First-principles data

At the PBEsol+DMFT level, In4Ag2Ni (space group R-3m, no. 166) shows a Sommerfeld coefficient of 7.826 mJ/(mol K²).